| compound | space group | case | theory | E_ads of OH (HSE06+D4) [eV] |
|---|---|---|---|---|
| delafossite CuInO2 | R-3m | (01-12) surface | the study of adsorption in HSE06+D4 (starting from r2SCAN's structures) | 0.53 |
| (11-20)-oriented hexagonal In₃Y₂LuO₉ surface | P6₃cm, no. 185 | slab: large | the study of adsorption in HSE06+D4 (starting from r2SCAN's structures) | 1.25 |